Computed values

- LaMg2NbN4 (Pnma, #62): r²SCAN ρ 4.67 g/cm^3, energy above the convex hull of competing phases 18 meV/atom, cohesive energy E_c 5.41 eV atom⁻¹
- Bi2O3 (bismuth oxide) (P3, #143), spin-unpolarized: r²SCAN ρ 7.65 g/cm^3, cohesive energy E_c 3.59 eV atom⁻¹; vs expt.: Bi2O3 (P21/c): cohesive energy = 1735.6 kJ/mol (298.15 K, enthalpy of atomisation at 298 K); Bi2O3 (α (bismite), P21/c): density = 9.371 g/cm³ (298 K, X-ray density)
- YPt3Cu6Au3 (Imm2, #44): r²SCAN ρ 14.12 g/cm^3, energy above the convex hull of competing phases 25 meV/atom, cohesive energy E_c 4.55 eV atom⁻¹, electronic DOS g(E_F) 0.31 per eV per atom
- KCuZrTe3 (P21/m, #11): r²SCAN ρ 5.21 g/cm^3, energy above the convex hull of competing phases -35 meV/atom, cohesive energy E_c 3.83 eV atom⁻¹
- beta-gallium selenide (P63/mmc, #194): r²SCAN+rVV10 ρ 5.02 g/cm^3, cohesive energy E_c 3.54 eV atom⁻¹; vs expt.: density = 5.03 g/cm³ (hexagonal)
- MnW7Se15Br (Cm, #8): r²SCAN+rVV10 ρ 8.63 g/cm^3, energy above the convex hull of competing phases 106 meV/atom, cohesive energy E_c 4.89 eV atom⁻¹
- ordered K1.5Na0.5Se (P21/m, #11): r²SCAN+rVV10 ρ 2.73 g/cm^3, energy above the convex hull of competing phases 4 meV/atom, cohesive energy E_c 2.85 eV atom⁻¹
- MgSnO3 (Pnma): r²SCAN ρ 5.782 g/cm^3, mean nearest-neighbour distance 2.038 angstrom, cell parameter a 5.398 angstrom, lattice parameter b 7.730 angstrom, c lattice constant 5.259 angstrom, mean distance d_avg of the 6 nearest atoms from the Sn site 2.064 angstrom
- Ti11Mn8SnH8 (C2/m, #12): r²SCAN ρ 5.48 g/cm^3, cohesive energy E_c 3.84 eV atom⁻¹, electronic DOS g(E_F) 0.64 per eV per atom
- a-B17Co11Mo55Ni17: r²SCAN (remark: a learned potential made the glass) mass density 9.29 g/cm^3
- Mo2Te3 (P63/mcm, #193): r²SCAN+rVV10 ρ 7.62 g/cm^3, energy above the convex hull of competing phases 255 meV/atom, cohesive energy E_c 3.94 eV atom⁻¹, electronic DOS g(E_F) 0.24 per eV per atom
- MAX-phase V2GaN: r²SCAN ρ 6.61 g/cm^3